Simulation summary

At the SevenNet-l3i5 (machine-learned potential) level, Nb3HfO8 (Pmmm) shows a unit cell volume of 149.1 Å³ and a number of atoms in the cell of 12. At the GGA-PBE level, MgSiSb2 (R3m) shows a volume of the unit cell (hexagonal axes, 12 atoms) of 377.6 Å³. According to GGA-PBEsol, TiV3In2B2 (P3m1) has a conventional cell volume (Z = 1) of 113.3 Å³. According to r2SCAN+D3(BJ), AlB3N4 (C2/m) has a unit cell volume of 310.7 Å³ and a number of atoms in the cell of 32. At the GGA-PBE level, Hf3CN2 (Immm) shows a volume of the unit cell (12 atoms) of 143.6 Å³. According to HSE, ScAu3O6 (R-3m) has a unit cell volume (hexagonal axes) of 538.2 Å³ and a number of formula units Z of 3. According to MACE-MPA-0 (machine-learned potential), Sc2MgC2 (P-6m2) has a unit cell volume of 75.44 Å³, a number of formula units Z of 1 and a volume per atom of 15.09 Å³. At the r²SCAN level, KTl (Cmce) shows a volume of the unit cell (Z = 24) of 1924 Å³. At the r²SCAN level, GaPt2Ba5O11 (Pnma) shows a conventional cell volume (Z = 4) of 1237 Å³. At the r²SCAN level, ReO3-type WO3 shows a conventional cell volume of 55.21 Å³, a number of formula units Z of 1 and a volume per atom of 13.80 Å³. According to PET-MAD-S 1.6 (machine-learned potential), Y5LaAsP5 (P1) has a unit cell volume (Z = 1) of 288.4 Å³ and a volume per atom of 24.03 Å³. According to r2SCAN+rVV10, Ca2CuO3 (Immm) has a cell volume (12 atoms) of 147.2 Å³ and a volume per atom of 12.27 Å³.